First-principles data

Crystal & Symmetry & System & Method & Calculated smallest direct gap [eV] \\
\hline
trigonal LaLiCdAs2 & P3m1 & (0001)-plane biaxial strain: -0.75% & DFT-LDA & 0.851 \\